Simulation summary

## CuSrS2O6 [P-1]
r2SCAN results
E_form: -1.8 eV atom⁻¹

## BiGa2Y [P4/mmm]
r2SCAN results
spectral reflectance R(λ) at 450 nm: 69 %
spectral reflectance R(λ) at 550 nm: 74 %
spectral reflectance R(λ) at 633 nm: 74 %
spectral reflectance R(λ) at 650 nm: 73 %

## sanbornite (BaSi2O5)
r2SCAN shifted to the HSE06 gap results
refractive index n along [100] at λ = 589 nm: 1.63
refractive index along the b axis at 589 nm: 1.62
index of refraction for c-polarized light (589 nm): 1.61
experiment: refractive index = 1.617 (sanbornite (β, orthorhombic), at 589 nm, single value for biaxial crystal)

## MgMnO5P [Cc], at 300 kelvin
r2SCAN+U results
phonon thermal conductivity (κph): 4.0 W/mK
monoisotopic lattice thermal conductivity: 4.0 W/mK
κph with boundary scattering for 100 nm grains: 3.2 W/mK
lattice thermal diffusivity αL: 1.6 mm²/s
volumetric heat capacity at constant volume: 2.56 MJ/(m³ K)
Cv-weighted anharmonic phonon linewidth as % of frequency: 2.6

## AlB2N3 [P63mc]
PBEsol results
wavenumber of the lowest-lying optical phonon at the Brillouin zone centre (negative if imaginary): 119.9 cm-1
Tr(κL)/3 at 300 K: 102.9 W/mK
lattice thermal conductivity perpendicular to the c axis at 300 K: 121.8 W/mK
lattice thermal conductivity κL along c at 300 K: 64.92 W/mK
isotopically pure lattice thermal conductivity κ_pure at 300 K, averaged over x, y and z: 109.1 W/mK

## Ba4ZnO [Cmcm]
r2SCAN results
V/N: 45 Å^3/atom

## Ba3SiS5 [Pnma], electrons
HSE06 + spin-orbit coupling results
maximum PF/τ at 300 K with a Seebeck coefficient of at least 100 μV/K in magnitude: 8.2 ×10¹⁰ W/(m K² s)

## Mg2SnPbPAs3 [P1]
PBEsol results
Hill shear modulus: 20.46 GPa
E_Hill: 54.00 GPa
highest zone-center phonon frequency of the computed cell: 335.4 cm-1
ΔH_mix relative to Mg2Sn2PAs3 (C2) and Mg2Pb2PAs3 (C2): -0.081 meV atom⁻¹
Poisson's ratio (Voigt–Reuss–Hill average): 0.319
longitudinal sound velocity vl (polycrystalline): 4.028 km s⁻¹